Simulation summary

We ran r²SCAN on MgTi₂O₂(PO₄)₂ [P2₁/c] (at 600 K) and found that its κL,a is 3.3 W/m-K, its phonon thermal conductivity along b is 3.1 W/m-K and its κ_lat (c axis) is 3.1 W/m-K.
We ran r2SCAN + spin-orbit coupling on CaCuAs [P6₃/mmc] (remark: The undoped crystal's own electrons and holes change the coefficient by 10 μV/K or more up to 10¹⁹ per cm³ at 300 K, up to 10¹⁹ at 600 K and up to 10²⁰ at 900 K, and the second set's often at heavier doping and lower temperature too. Those values hang on the gap, and on giving electrons and holes the same relaxation time. r2SCAN usually makes a gap too narrow. HSE06 gives these bands a gap of 0.48 eV) and found that its intrinsic Seebeck coefficient at room temperature with DOS scattering is 132 μV/K, its intrinsic Seebeck coefficient at 600 K with DOS scattering is 110 μV/K and its intrinsic Seebeck coefficient at 900 K with DOS scattering is 102 μV/K.
When Sb₂Se₃ [P2₁/c] is calculated with r2SCAN+rVV10 and r2SCAN, the effective LO phonon energy ħω_LO is 20 meV.
We ran GGA-PBEsol on TlCu₃O₂ [P2] and found that its lowest q = 0 optical phonon frequency ν_opt (minus sign if imaginary) is 22.55 cm^-1.